DFT results

| compound | symmetry | theory | N(EF) [per eV per atom] |
|---|---|---|---|
| Hg2CrTa2Se6 | C2/m, No. 12 | r2SCAN+rVV10 | 0.22 |
| ZrAuGe2 | P4/nmm, No. 129 | r²SCAN | 0.39 |
| Sr4PdZn | C2/c, No. 15 | r²SCAN | 0.72 |
| V4AlC3 MAX phase | - | r²SCAN | 0.39 |
| CaSn2Sb | P4/mmm | r2SCAN+rVV10 | 0.49 |
| CaMg2PtAl3Ge2 | Amm2, No. 38 | r²SCAN | 0.24 |
| BaPtAs2 | Cm, No. 8 | r2SCAN+rVV10 | 0.11 |
| ScTa3Mn8 | Cm, No. 8 | r²SCAN | 0.68 |
| HfFe4B | P6/mmm, No. 191 | r²SCAN | 0.49 |
| CsTl5Bi2 | Immm, No. 71 | r2SCAN+rVV10 | 0.40 |
| Y4PSe2 | R-3m, No. 166 | r2SCAN+rVV10 | 0.38 |
| Pt4Cu3Ga | P4/mmm, No. 123 | r²SCAN | 0.18 |
| Mn2PtTe6 | P-31m, No. 162 | r2SCAN+rVV10 | 0.38 |
| CeGdGa2I2 | P3m1 | r2SCAN+rVV10 | 0.073 |
| Zr4Zn3In | P4/mmm | r²SCAN | 0.47 |
| Cu2Ni3Se8 | C2/m, No. 12 | r²SCAN | 0.40 |
| Yb3CoSn6 | Cmcm, No. 63 | r²SCAN | 0.55 |
| Sm6Co2Ga | Immm, No. 71 | r²SCAN | 0.65 |
| half-Heusler VFeSb | - | r²SCAN | 0.22 |
| YNiGaGe2 | Cmmm, No. 65 | r²SCAN | 0.40 |
| Sr2AuUS5 | Cmc21, No. 36 | r²SCAN | 0.33 |
| La4Ni2Pd | Cc, No. 9 | r²SCAN | 0.78 |
| Zr2FeP | Amm2, No. 38 | r²SCAN | 0.60 |
| Ca4AuIn | P21/m, No. 11 | r²SCAN | 0.67 |
| Y3CuAl4 | Pmmn | r²SCAN | 0.57 |
| La2Pt3 | Fdd2, No. 43 | r²SCAN | 0.44 |
| Hf2AgZn3 | Fmmm, No. 69 | r²SCAN | 0.69 |
| Mg2NbPt9 | P4/mmm, No. 123 | r²SCAN | 0.73 |
| MgZrCo2 | P4/mmm | r²SCAN | 0.29 |
| Zr4AuC2Sb | P-6m2, No. 187 | r²SCAN | 0.64 |
| Y4PSe3 | Cmmm | r²SCAN | 0.37 |
| Mg4ScS5 | I4/mmm, No. 139 | r²SCAN | 0.16 |